Task: estimate the r²SCAN+U result for Ra2CoF6 (I4/mmm, #139).
Answer: electron density of states mass 34 m_e, effective density of conduction states at 300 K 5e+21 per cm³, distance to the next conduction band of its spin 0.84 eV, hole mass 37 m_e, hole density of states mass 16 m_e and effective density of valence states at 300 K 1.6e+21 per cm³